(100)-oriented PbCdSnTe₃ surface (space group Imm2, no. 44), d_slab = 6.6 Å | DFT-LDA | work function: 4.64 eV
PtAl₆ (space group C2/m, no. 12) | DFT (PBEsol) | resistivity at 300 K: 11.7 μΩ cm
Mo₃CoPtN (space group P2₁3, no. 198) | r2SCAN meta-GGA | states at Fermi level with spin-orbit coupling: 0.73 per eV per atom
arsenopyrite (iron arsenic sulfide), T = 600 K | r2SCAN meta-GGA | lattice thermal conductivity (a): 14 W/(m K) | lattice thermal conductivity (b): 14 W/(m K) | lattice thermal conductivity (c): 14 W/(m K)
Ti₈MnSi₂ (space group Immm, no. 71) | r2SCAN meta-GGA | field gradient Vzz (Mn): 5.44 ×10²¹ V/m² | field gradient's asymmetry (Mn): 0.43 | quadrupole coupling size (Mn): 43.4 MHz | highest NQR line (Mn): 12.6 MHz | field gradient Vzz (Si): -1.39 ×10²¹ V/m² | field gradient's asymmetry (Si): 0.76
Au₄Ga₃Sn₃ (space group P3m1, no. 156) | r2SCAN meta-GGA | formation energy: -0.16 eV per atom
(100)-oriented In₂GaPSb₂ surface (space group I4̄m2, no. 119), d_slab = 6.6 Å | HSE06 hybrid DFT | surface ionization energy: 4.91 eV
Li₄Cr₃Ti₃V₂O₁₆ (space group P1, no. 1) | r2SCAN meta-GGA | net magnetic moment: 0.00 μB per atom